Simulation summary

| Formula | Method | Remark | Result |
|---|---|---|---|
| 3C-Ag(100)/trigonal Mg3Sb2(10-11) | r²SCAN+rVV10 | this method failed a lab check: work of separation | ideal work of separation (W_sep) 1.03 J/m^2 |
| LiYF4(101) with a W(110) overlayer | r²SCAN+rVV10 | this method failed a lab check: a work of adhesion's change between two substrates | separation work 0.660 J/m^2; min(W_sep, 2γ_metal) 0.656 J/m^2; contact angle θ 146 degrees |
| B3 AlSb(110)/tetragonal ZnSiAs2(110) | r²SCAN+rVV10 | - | ideal work of separation (W_sep) 0.93 J/m^2; minimum atom–atom distance between film and substrate 2.42 Å; interfacial dipole -0.24 eV |
| B3 BeTe(110)/orthorhombic LaGaO3(100) | r²SCAN+rVV10 | - | ideal work of separation (W_sep) 1.71 J/m^2; minimum atom–atom distance between film and substrate 1.57 Å; interfacial dipole 1.97 eV |
| I4/mmm TiAl3(001) on Cmce Bi2TeO6(010) | r²SCAN+rVV10 | this method failed a lab check: work of separation | ideal work of separation (W_sep) 4.72 J/m^2 |
| Pnma Sb2S3(100) on F-43m ZnS(110) | r²SCAN+rVV10 | - | ideal work of separation (W_sep) 0.30 J/m^2; minimum atom–atom distance between film and substrate 2.52 Å; interfacial dipole -0.77 eV |
| tetragonal Cu2S(101)/tetragonal Sr2ZnN2(001) | r²SCAN+rVV10 | - | ideal work of separation (W_sep) 1.06 J/m^2; minimum atom–atom distance between film and substrate 1.80 Å; interfacial dipole 2.68 eV |
| tetragonal Fe2B(101)/cubic NaBr(100) | r²SCAN+rVV10 | this method failed a lab check: work of separation | ideal work of separation (W_sep) 0.57 J/m^2 |
| P-3m1 HfTe2(0001) on I4/mmm Ba2SnO4(001) | r²SCAN+rVV10 | this method failed a lab check: work of separation | ideal work of separation (W_sep) 0.33 J/m^2 |
| tetragonal WSi2(101)/cubic InP(110) | r²SCAN+rVV10 | this method failed a lab check: work of separation | ideal work of separation (W_sep) 1.69 J/m^2 |
| P63/mmc GaS(0001) on I-42d CuGaS2(101) | r²SCAN+rVV10 | - | ideal work of separation (W_sep) 0.193 J/m^2; minimum atom–atom distance between film and substrate 2.31 Å; interfacial dipole -0.724 eV |
| MgCu2-type YPt2(110)/body-centered cubic W(110) | r²SCAN+rVV10 | - | ideal work of separation (W_sep) 4.24 J/m^2; minimum atom–atom distance between film and substrate 2.48 Å; Φ(YPt2) − Φ(W) -0.626 eV |